DFT results

CuZrPO5 [C2/c, no. 15] was studied in DFT (r2SCAN), where its conventional cell volume (32 atoms) equals 419.4 Å³.

Within SOGGA11, KSrHfNbO6 [F-43m, no. 216] is found to have a conventional cell volume (40 atoms) of 550.3 Å³.

Within DFT (PBEsol), CsRbLi2SiO4 [P-1, no. 2] is found to have a volume of the unit cell (Z = 2) of 264.9 Å³.

Within DFT (r2SCAN), GeSi2H [P-1, no. 2] is found to have a unit cell volume of 436.8 Å³ and a number of formula units Z of 6.

Within BEEF-vdW, TiSeTe [P-3m1] is found to have a unit-cell volume (6 atoms) of 154.2 Å³.

RbK3Np2Te6 [C2/m, no. 12] was studied in r2SCAN+rVV10, where its volume of the unit cell equals 919.9 Å³, its number of formula units Z equals 2 and its volume per atom equals 38.33 Å³.

Within PET-MAD-S 1.6+D3(BJ) (machine-learned potential), Al2Ga4AsP5 [P1, no. 1] is found to have a unit cell volume of 245.6 Å³ and a number of atoms in the cell of 12.

Pb4Y3BiO14 [R-3m, no. 166] was studied in DFT (r2SCAN), where its cell volume (hexagonal axes, 66 atoms) equals 924.7 Å³.

Within r2SCAN+U, Sr2Pb2CuFeO6 [Pnc2, no. 30] is found to have a unit cell volume of 373.0 Å³ and a number of formula units Z of 2.

Pb4Bi2O7 [C2/m] was studied in r2SCAN+rVV10, where its unit cell volume equals 486.2 Å³, its number of atoms in the cell equals 26 and its volume per atom equals 18.70 Å³.

HfCdMg2 [P4/mmm, no. 123] was studied in PET-MAD-S 1.6 (machine-learned potential), where its unit-cell volume equals 83.04 Å³ and its number of formula units Z equals 1.

Within DFT (r2SCAN), Ba(ClO4)2 [Fddd, no. 70] is found to have a unit cell volume (88 atoms) of 1227 Å³.

PbAuCl2F [Cmme, no. 67] was studied in hybrid DFT (HSE06), where its unit-cell volume (20 atoms) equals 518.4 Å³.

Sr2RhO4 [I4/mmm, no. 139] was studied in DFT (r2SCAN), where its volume of the unit cell (14 atoms) equals 191.2 Å³ and its volume per atom equals 13.66 Å³.

Within hybrid DFT (HSE06), MnRe5Cd2Ge4 [Cmmm, no. 65] (remark: not the ground state) is found to have a cell volume of 429.7 Å³ and a number of formula units Z of 2.

Within TM, ordered CdSe0.5Te0.5 [I-42d, no. 122] is found to have a cell volume V (16 atoms) of 501.1 Å³.